Computed values

- NdCuSb2 [P4/nmm]: r2SCAN average volume of neodymium atoms by Bader partitioning 20.8 Å³, average volume of copper atoms by Bader partitioning 15.1 Å³, average volume of antimony atoms by Bader partitioning 30.3 Å³
- Mg4CoSn [Immm]: r2SCAN average volume of magnesium atoms by Bader partitioning 8.0 Å³, average volume of cobalt atoms by Bader partitioning 35.5 Å³, average volume of tin atoms by Bader partitioning 55.7 Å³
- Y2PdIn [P4/mmm]: r2SCAN average volume of yttrium atoms by Bader partitioning 16.9 Å³, average volume of palladium atoms by Bader partitioning 28.6 Å³, average volume of indium atoms by Bader partitioning 33.9 Å³
- Ba2B2O5 [P21/c]: r2SCAN average volume of barium atoms by Bader partitioning 25.4 Å³, average volume of boron atoms by Bader partitioning 1.8 Å³, average volume of oxygen atoms by Bader partitioning 17.3 Å³
- Hf4N [Pm-3m]: r2SCAN average volume of hafnium atoms by Bader partitioning 19.7 Å³, average volume of nitrogen atoms by Bader partitioning 11.9 Å³
- V3CrGa2N2 [P3m1]: r2SCAN average volume of vanadium atoms by Bader partitioning 9.8 Å³, average volume of chromium atoms by Bader partitioning 9.9 Å³, average volume of gallium atoms by Bader partitioning 17.3 Å³, average volume of nitrogen atoms by Bader partitioning 9.7 Å³
- ZrAu5 [P-62m]: r2SCAN average volume of zirconium atoms by Bader partitioning 12.9 Å³, average volume of gold atoms by Bader partitioning 19.1 Å³
- rock-salt GaN [Fm-3m]: r2SCAN average volume of gallium atoms by Bader partitioning 7.4 Å³, average volume of nitrogen atoms by Bader partitioning 11.3 Å³